Simulation summary

- Ti$_{4}$Co$_{5}$Ga (space group P4/mmm, tetragonal): r2SCAN free-carrier plasma energy without interband screening 3.70 eV, minimum unscreened ħω_p over polarizations 2.87 eV, lowest plasmon excitation energy 16.12 eV, solar energy absorption of an opaque layer 48 %, luminous transmittance of a 10 nm thick film 19 %, hyperbolic spectral bandwidth Δ(ħω) 0.00 eV
- SrAuIn$_{3}$ (space group I4mm, tetragonal): r2SCAN free-carrier plasma energy without interband screening 5.69 eV, minimum unscreened ħω_p over polarizations 5.50 eV, lowest plasmon excitation energy 11.00 eV, quasi-static Q$_{LSPR}$ (−ε$_{1}$/ε$_{2}$) at 633 nm 0.33, solar energy absorption of an opaque layer 37 %, luminous transmittance of a 10 nm thick film 24 %
- La$_{4}$CoZn$_{3}$ (space group P4/mmm, tetragonal): r2SCAN free-carrier plasma energy without interband screening 3.59 eV, minimum unscreened ħω_p over polarizations 2.65 eV, lowest plasmon excitation energy 11.83 eV, quasi-static Q$_{LSPR}$ (−ε$_{1}$/ε$_{2}$) at 633 nm 0.07, solar energy absorption of an opaque layer 39 %, luminous transmittance of a 10 nm thick film 21 %
- BaPt$_{2}$Cu (space group R3m, rhombohedral): r2SCAN free-carrier plasma energy without interband screening 4.25 eV, minimum unscreened ħω_p over polarizations 2.51 eV, lowest plasmon excitation energy 20.79 eV, solar energy absorption of an opaque layer 50 %, luminous transmittance of a 10 nm thick film 40 %, hyperbolic spectral bandwidth Δ(ħω) 0.05 eV
- La2PdAuZn4 (space group Amm2): r2SCAN free-carrier plasma energy without interband screening 3.79 eV, minimum unscreened ħω_p over polarizations 3.11 eV, lowest plasmon excitation energy 12.29 eV, quasi-static Q$_{LSPR}$ (−ε$_{1}$/ε$_{2}$) at 633 nm 0.06, solar energy absorption of an opaque layer 39 %, luminous transmittance of a 10 nm thick film 22 %
- BaBiP (space group Cmcm): r²SCAN+rVV10 free-carrier plasma energy without interband screening 5.51 eV, minimum unscreened ħω_p over polarizations 0.67 eV, lowest plasmon excitation energy 11.54 eV, quasi-static Q$_{LSPR}$ (−ε$_{1}$/ε$_{2}$) at 633 nm 1.8, solar energy absorption of an opaque layer 38 %
- Zr3GaCN (space group P-3m1): r2SCAN free-carrier plasma energy without interband screening 2.97 eV, minimum unscreened ħω_p over polarizations 1.89 eV, lowest plasmon excitation energy 15.46 eV, solar energy absorption of an opaque layer 44 %, luminous transmittance of a 10 nm thick film 23 %, hyperbolic spectral bandwidth Δ(ħω) 0.00 eV
- Y$_{10}$Sn$_{4}$C$_{3}$ (space group I4/mmm, tetragonal): r2SCAN free-carrier plasma energy without interband screening 1.96 eV, minimum unscreened ħω_p over polarizations 1.13 eV, lowest plasmon excitation energy 14.15 eV, solar energy absorption of an opaque layer 56 %, luminous transmittance of a 10 nm thick film 30 %, hyperbolic spectral bandwidth Δ(ħω) 0.00 eV